Calculated properties

compound  space group  method  remark  result
epsilon-Ag₃Sn  -  PBEsol  -  volume of the unit cell (Z = 2) 145.3 Å³; volume per atom 18.16 Å³
ordered Cd₀.₂Zn₀.₈O  Immm  MACE-MPA-0 (machine-learned potential)  -  volume of the unit cell 217.7 Å³; number of atoms in the cell 20
Ba₂MnSiO₆  Pmc2₁  r2SCAN+U  -  volume of the unit cell 305.4 Å³; number of formula units Z 2
MgCaScIn  F-43m  PBEsol  -  volume of the unit cell (Z = 4) 392.1 Å³
InAlAsSb  Pm  r2SCAN  -  volume of the unit cell 230.3 Å³; number of formula units Z 2; volume per atom 28.79 Å³
ordered In₀.₅GaAl₀.₅PN  P2  PET-MAD-S 1.6 (machine-learned potential)  -  volume of the unit cell (8 atoms) 131.2 Å³
In₂AsSb  P3m1  PBE  -  volume of the unit cell 130.8 Å³; number of formula units Z 1; volume per atom 32.70 Å³
TaWSe₄ (tantalum tungsten selenide)  P6̄m2  rev-vdW-DF2  -  volume of the unit cell 128.0 Å³; number of atoms in the cell 6; volume per atom 21.33 Å³
GaAl2N2P  Cm  PBEsol  -  volume of the unit cell (12 atoms) 160.6 Å³
Y₂Mn₂FeCoGe₄  C222  PBEsol  -  volume of the unit cell (Z = 2) 316.1 Å³
TiNbO4  P-421m  r2SCAN  doubtful  volume of the unit cell (12 atoms) 134.2 Å³; volume per atom 11.19 Å³
TiPd2Al3  P4/mmm  r2SCAN  -  volume of the unit cell 89.10 Å³; number of atoms in the cell 6; volume per atom 14.85 Å³